NbW₃ (Cmmm) by DFT-PBEsol => unit cell volume 128.6 Å³, number of formula units Z 2
In₅P₃As₂ (Cm) by DFT-r2SCAN => cell volume (20 atoms) 536.0 Å³
La₂PtAl₃ (R3̄m) by optB88-vdW => unit cell volume (hexagonal axes, Z = 3) 390.4 Å³
Ag₃In₄Bi (Pm) by DFT-PBEsol => conventional cell volume (Z = 1) 182.0 Å³, volume per atom 22.75 Å³
Li3PO4 (I-42m) by MS2 => volume of the conventional unit cell (16 atoms) 150.8 Å³
Ga₃AlAs₄ (P4̄m2) by DFT-PBEsol => cell volume V 184.1 Å³, number of atoms in the cell 8
NbTaC₂ (P4/mmm) by TPSS => conventional cell volume 45.29 Å³, number of formula units Z 1
α-tellurium(IV) oxide by DFT-PBE => conventional cell volume (12 atoms) 188.9 Å³, volume per atom 15.74 Å³
ZnRuPd6 (P4/mmm) by DFT-PBEsol => cell volume V 114.0 Å³, number of atoms in the cell 8
Ta₃NbAsSb₃ (Cm) by DFT-PBEsol => cell volume 315.8 Å³, number of formula units Z 2
Bi₂SSe₂ (Cm) by rVV10 => cell volume (Z = 2) 289.1 Å³, volume per atom 28.91 Å³
LaY₂NC₂ (P3̄m1) by DFT-PBEsol => unit cell volume (6 atoms) 99.15 Å³, volume per atom 16.52 Å³
Al₂CoSn (P6₃/mmc) by DFT-r2SCAN => volume of the conventional unit cell (Z = 2) 126.4 Å³
InGaSb₂ (P4̄m2) by DFT-HSE06 => cell volume V 255.5 Å³, number of atoms in the cell 8, volume per atom 31.94 Å³
ZrMoN₂ (Pnma) by DFT-r2SCAN => volume of the unit cell (Z = 4) 176.3 Å³
vanadium metal (P6/mmm) by PET-MAD-S 1.6 (machine-learned potential) => volume of the conventional unit cell 40.54 Å³, number of atoms in the cell 3